{"compound": "orthorhombic BaGeN2", "space_group": "Cmce", "method": "r2SCAN", "per-atom electron population of the occupied N(2p) states": 4.5, "normalized first moment of the occupied N 2p projected density of states about the VBM [eV]": -2.05}
{"compound": "monoclinic Cu2MgSiTe3S", "space_group": "Cm", "system": "vacant Si site (Va_{Si}), at the chemical potential limit most favorable to the defect", "method": "r2SCAN+rVV10 with HSE06 band edges", "defect formation energy ΔHD,q (q = +1, EF = EV) [eV]": 2.59, "defect formation energy ΔHD,q (q = -3, EF = EV) [eV]": 5.37}
{"compound": "trigonal MoW3S7Te", "space_group": "P3m1", "method": "r2SCAN+D3(BJ)", "atomic volume [Å^3/atom]": 19}
{"compound": "trigonal Nb3Mo3Al2C4", "space_group": "P3m1", "method": "PBEsol", "atomic volume [Å^3/atom]": 13}
{"compound": "cubic Ba2CePuO6", "space_group": "Fm-3m", "method": "r2SCAN", "net spin moment [μB per atom]": 0.4}
{"compound": "monoclinic Ca2InSbP", "space_group": "P21/m", "method": "r2SCAN+rVV10", "EFG Vzz (In) [×10²¹ V/m²]": -5.97, "quadrupole asymmetry parameter for indium": 0.31, "abs(CQ) for In [MHz]": 111, "In NQR frequency ν_NQR (highest line) [MHz]": 18.4, "EFG Vzz (Sb) [×10²¹ V/m²]": -29.8, "quadrupole asymmetry parameter for antimony": 0.54}
{"compound": "cubic Ga7AlAs8", "space_group": "F-43m", "system": "at 600 kelvin", "method": "r2SCAN", "percentage ratio of third-order to harmonic forces under classical thermal sampling": 23, "percent 4-phonon contribution to τ⁻¹ of heat-carrying phonons": 16}
{"compound": "Fm-3m CeO2(110) on C2/m Zn2V2O7(021)", "method": "r2SCAN+rVV10", "work of separation per unit area [J/m2]": 1.14, "shortest nearest-neighbor distance across the interface [Å]": 2.00, "dipole potential step across the interface [eV]": -2.88}
{"compound": "monoclinic magnesium thiogallate (MgGa2S4)", "space_group": "C2/c", "method": "r2SCAN", "hole effective mass at 4° from the c axis [m_0]": 1.3, "valence-band hole effective mass at an angle of 4° to the reciprocal axis a* [m_0]": 14, "hole effective mass along the b axis [m_0]": 20}
{"compound": "rhombohedral BaSr2Pd9", "space_group": "R-3m", "method": "r2SCAN", "ħω_p (intraband, unscreened) [eV]": 2.69, "smallest principal value of unscreened ħω_p [eV]": 2.00, "lowest plasmon frequency [eV]": 8.48, "total solar absorptance of an opaque surface [%]": 44, "fraction of daylight transmitted by a 10-nm-thick film [%]": 25, "width of the photon-energy range with hyperbolic dispersion [eV]": 0.00}
{"compound": "hexagonal Hf6NiGa2", "space_group": "P-62m", "method": "r2SCAN+DMFT at 600 K with a fixed double counting, paramagnetic", "Eg (DMFT, paramagnetic) [eV]": 0.0, "DMFT mass enhancement": 1.01}
{"compound": "hexagonal strontium metaantimonate (SrSb2O6)", "space_group": "P63/mcm", "method": "r2SCAN", "second-order elastic constant C11 [GPa]": 230, "second-order elastic constant C12 [GPa]": 115, "second-order elastic constant C13 [GPa]": 48.5, "second-order elastic constant C33 [GPa]": 119, "second-order elastic constant C44 [GPa]": 30.8}
{"compound": "orthorhombic tellurium trioxide (TeO3)", "space_group": "Pnna", "system": "holes", "method": "r2SCAN + SOC", "absolute Seebeck coefficient S(T = 900 K) at doping level N = 1e+18 cm⁻³ [μV K⁻¹]": 803, "absolute Seebeck coefficient S(T = 900 K) at doping level N = 1e+19 cm⁻³ [μV K⁻¹]": 604, "absolute Seebeck coefficient S(T = 900 K) at doping level N = 1e+20 cm⁻³ [μV K⁻¹]": 406, "absolute Seebeck coefficient S(T = 900 K) at doping level N = 1e+21 cm⁻³ [μV K⁻¹]": 213}
{"compound": "LaFeO3", "space_group": "P4mm", "method": "r2SCAN+U", "electron effective mass in the ab plane [m_0]": 5.8, "electron effective mass along the c axis [m_0]": 5.9}
{"compound": "tetragonal ScTiPt6", "space_group": "P4/mmm", "method": "r2SCAN", "plasma frequency ωp [eV]": 3.49, "Fermi-surface rms average of vF [×10⁵ m/s]": 4.10, "product of electrical resistivity ρ and carrier mean free path λ [×10⁻¹⁶ Ω m²]": 18.9, "smallest principal plasma frequency [eV]": 3.36, "largest principal plasma frequency [eV]": 3.56, "ρ0λ along the best axis [×10⁻¹⁶ Ω m²]": 18.2}
{"compound": "triclinic C10H10Cl2N2OS", "space_group": "P-1", "method": "r2SCAN+rVV10", "conduction-band effective mass [m_0]": 7.90}
{"compound": "a-ZrLaYOx (Zr:La:Y = 56:34:10)", "method": "r2SCAN+rVV10", "remark": "a learned potential made the glass", "mass density [g/cc]": 5.707, "Young's modulus E [GPa]": 117.071, "mean cation coordination number": 6.578, "average bond length d_avg [Å]": 2.284, "formation energy relative to the pure elements [eV/atom]": -3.737}
{"compound": "orthorhombic Fe3Al2Si4(023) surface", "space_group": "Cmcm", "system": "NM calculation", "method": "r2SCAN", "workfunction [eV]": 4.5}
{"compound": "monoclinic Zr2SSe3", "space_group": "Pm", "method": "rVV10", "lowest zone-center optical phonon frequency (negative if imaginary) [1/cm]": 63.59}
{"compound": "Er(NO3)3", "space_group": "P21/c", "method": "r2SCAN+rVV10 shifted to the HSE06 gap", "refractive index along the b axis at 589 nm": 1.68, "refractive index at 589 nm for light polarized at 36° to a": 1.69, "n (λ = 589 nm, E at 39° to c)": 1.81}
{"compound": "1L-WSSe (Se side down)/Sn (100)", "method": "r2SCAN+rVV10", "Wad (unrelaxed) [J/m2]": 0.391, "interlayer spacing at the contact [Å]": 3.457, "contact work function [eV]": 4.209, "vacuum level with the sheet relative to that without it [eV]": 0.824}
{"compound": "trigonal SrMg2Bi2 (0001)/monoclinic As2Te3 (100)", "method": "r2SCAN+rVV10", "work of separation per unit area [J/m2]": 0.35, "shortest nearest-neighbor distance across the interface [Å]": 2.86}
{"compound": "hexagonal InBi2", "space_group": "P6/mmm", "method": "r2SCAN+rVV10", "second-order elastic constant C11 [GPa]": 62.7, "second-order elastic constant C12 [GPa]": 58.5, "second-order elastic constant C13 [GPa]": 25.3, "second-order elastic constant C33 [GPa]": 90.8, "second-order elastic constant C44 [GPa]": 9.0}
{"compound": "monoclinic Al8C2S7O", "space_group": "Cm", "system": "+1.5% biaxial strain parallel to (010)", "method": "PBEsol", "atomic volume [Å^3/atom]": 19}
{"compound": "a-Ge–Sb–Te (6 at.% Ge, 6 at.% Sb and 88 at.% Te)", "method": "r2SCAN+rVV10", "remark": "a learned potential made the glass; this method failed its lab check; its conductivities tend to be low", "Allen-Feldman thermal conductivity at 100 K [W/(m·K)]": 0.134, "Allen-Feldman thermal conductivity at 150 K [W/(m·K)]": 0.138, "Allen-Feldman thermal conductivity at 200 K [W/(m·K)]": 0.140, "Allen-Feldman thermal conductivity at 250 K [W/(m·K)]": 0.141, "Allen-Feldman thermal conductivity at 400 K [W/(m·K)]": 0.142, "Allen-Feldman thermal conductivity at 500 K [W/(m·K)]": 0.142}
{"compound": "monoclinic Pt5P2", "space_group": "C2/c", "method": "r2SCAN", "atomic volume [Å^3/atom]": 15}
{"compound": "orthorhombic HfGeTe4", "space_group": "Cmc21", "method": "r2SCAN+rVV10", "mean on-site interatomic force constant (IFC) for Hf [N/m]": 164, "mean on-site interatomic force constant (IFC) for Ge [N/m]": 125, "mean on-site interatomic force constant (IFC) for Te [N/m]": 103}
{"compound": "rhombohedral W3Ru2", "space_group": "R-3m", "method": "PBEsol", "lowest zone-center optical phonon frequency (negative if imaginary) [1/cm]": 29.67}
{"compound": "rhombohedral In4BP4Sb", "space_group": "R3m", "system": "pressure: 3 GPa", "method": "HSE12", "atomic volume [Å^3/atom]": 23}
{"compound": "CaFe2AsN", "space_group": "Cmcm", "method": "r2SCAN", "E_form [eV/atom]": -0.7}
{"compound": "amorphous Nb0.6Ta0.4O1.82N0.45/InAs gate stack", "method": "dielectric-dependent PBE0", "remark": "a learned potential made the glass; this method failed its lab check", "calculated band gap of the dielectric [eV]": 4.069}
{"compound": "Ba2CaCu2CdO6", "space_group": "P4/mmm", "method": "r2SCAN", "electron effective mass in the ab plane [m_0]": 0.67, "electron effective mass along the c axis [m_0]": 24}